First-principles data

Al₂SeS (P6̄m2); revPBE+D3(BJ); volume of the conventional unit cell 174.8 Å³; number of formula units Z 2
AlB₃P₂Sb₂ (Cmm2); HSE06; unit cell volume 269.7 Å³; number of atoms in the cell 16
α-VIr (Cmmm); r2SCAN; unit cell volume 108.7 Å³; number of atoms in the cell 8
NaH2I (P21/m); PET-MAD-S 1.6+D3(BJ) (machine-learned potential) (remark: doubtful); unit cell volume 183.8 Å³; number of formula units Z 2; volume per atom 22.97 Å³
GaAl3As4 (P-43m); PBEsol; unit cell volume 183.0 Å³; number of formula units Z 1
CuSiSbS (R3m); LDA; cell volume (hexagonal axes, 12 atoms) 248.0 Å³
rock-salt lithium iodide; PBE; volume of the unit cell (Z = 4) 217.9 Å³
Zr₃Pd₄As₄ (I4̄2m); PET-MAD-S 1.6 (machine-learned potential); cell volume (22 atoms) 434.2 Å³
wurtzite aluminum nitride; r2SCAN+rVV10; volume of the conventional unit cell (4 atoms) 41.48 Å³; volume per atom 10.37 Å³
Lu₂WO₆ (P2₁2₁2₁); r2SCAN; volume of the unit cell 447.8 Å³; number of atoms in the cell 36; volume per atom 12.44 Å³
β-PdCu; MACE-MPA-0 (machine-learned potential); cell volume 27.63 Å³; number of formula units Z 1; volume per atom 13.81 Å³
pyrochlore ytterbium titanate; LDA; cell volume V 968.9 Å³; number of formula units Z 8; volume per atom 11.01 Å³
ordered In₀.₇₅Ga₀.₂₅P (I4̄3m); LDA; conventional cell volume (16 atoms) 305.7 Å³
LuTaS₄ (P2/c); PBEsol; volume of the conventional unit cell (Z = 2) 245.4 Å³
rhombohedral barium titanate; HSE06; unit cell volume (hexagonal axes, Z = 3) 194.1 Å³; volume per atom 12.94 Å³
NaH₂F₃ (P2₁/m); PBE; unit-cell volume 151.3 Å³; number of formula units Z 2; volume per atom 12.61 Å³
Cu₂InAlTe₄ (I4̄); HSE06; unit cell volume 465.6 Å³; number of formula units Z 2; volume per atom 29.10 Å³
Ba₃ReH₇ (P6₃/mmc); PBEsol; conventional cell volume 391.8 Å³; number of formula units Z 2
NbMoRu6 (P-6m2); MACE-MPA-0 (machine-learned potential); conventional cell volume 117.6 Å³; number of atoms in the cell 8
Sr2CaBN3 (P4/mmm); PBEsol; cell volume V 112.9 Å³; number of atoms in the cell 7
Na₉Pb₄ (Cmcm); PET-OMat-S (machine-learned potential); unit cell volume (Z = 4) 1588 Å³
tungsten trisulfide (P4/ncc); PET-OMat-S+D3(BJ) (machine-learned potential); unit-cell volume (Z = 4) 377.3 Å³
TlTaF₆ (R3̄m); HSE06; unit cell volume (hexagonal axes, Z = 3) 446.9 Å³
AgIn2S3I (Cm); HSE06; conventional cell volume 404.1 Å³; number of formula units Z 2